DFT results

[DFT-r2SCAN] Au3Ga2Bi (Pmmn): cell volume V = 248.6 Å³, number of formula units Z = 2
[PET-OMAD-S (machine-learned potential)] Ge7Si (P3m1): cell volume V = 178.9 Å³, number of formula units Z = 1
[PBEsol0] MnSTe (F-43m): cell volume V (Z = 16) = 862.4 Å³
[DFT-PBEsol] HfMn2As2 (I4/mmm): cell volume V (10 atoms) = 145.5 Å³
[DFT-PBEsol] Hf3ZrRh4Cu4Zn4 (I222): cell volume V = 471.1 Å³, number of formula units Z = 2, volume per atom = 14.72 Å³
[DFT-r2SCAN] Ta4V2Ge5 (Ibam): cell volume V (44 atoms) = 677.7 Å³
[DFT-r2SCAN] CaNiSn3 (Cmmm): cell volume V = 479.4 Å³, number of atoms in the cell = 20, volume per atom = 23.97 Å³
[DFT-r2SCAN] Na2Zn3O4 (C2/m): cell volume V (Z = 4) = 445.3 Å³
[DFT-PBE] Sc2AlN3 (Immm): cell volume V = 126.8 Å³, number of atoms in the cell = 12
[PET-MAD-S 1.6 (machine-learned potential)] CaMgPI (R3m): cell volume V (hexagonal axes) = 323.1 Å³, number of formula units Z = 3
[DFT-PBEsol] Sn2Cu5S7 (C2): cell volume V (Z = 2) = 537.7 Å³
[DFT (LDA)] W2ReO9 (Cmmm): cell volume V = 320.5 Å³, number of atoms in the cell = 24
[r2SCAN+D4] BiAl2Te2 (P-3m1): cell volume V (10 atoms) = 332.2 Å³
[DFT-r2SCAN] TmPd3H (P63/mmc): cell volume V (10 atoms) = 141.6 Å³, volume per atom = 14.16 Å³
[DFT-r2SCAN] SmNiBi2 (P4/nmm): cell volume V = 242.2 Å³, number of formula units Z = 2
[DFT-r2SCAN] hafnon (hafnium(IV) silicate): cell volume V = 258.7 Å³, number of atoms in the cell = 24, volume per atom = 10.78 Å³
[PET-OMAD-S (machine-learned potential)] CSi7 (Pmm2): cell volume V = 136.9 Å³, number of formula units Z = 1, volume per atom = 17.11 Å³
[HSEsol] Cs2Pt3Se4 (R-3m): cell volume V (hexagonal axes) = 827.0 Å³, number of formula units Z = 3
[rSCAN] rock-salt BaO (Fm-3m): cell volume V (8 atoms) = 172.1 Å³
[SevenNet-0 (machine-learned potential)] V5Cr (P63/mmc): cell volume V (12 atoms) = 160.9 Å³
[r2SCAN+SOC] LuAlSi (I41md): cell volume V = 229.7 Å³, number of atoms in the cell = 12
[PET-OMat-S (machine-learned potential)] Sr3Cd2SnGe (Imm2): cell volume V = 454.3 Å³, number of atoms in the cell = 14, volume per atom = 32.45 Å³
[DFT-r2SCAN] AgSbF4 (I41md): cell volume V = 443.0 Å³, number of atoms in the cell = 24, volume per atom = 18.46 Å³
[HSE12] YHfB4 (P6/mmm): cell volume V (6 atoms) = 64.97 Å³, volume per atom = 10.83 Å³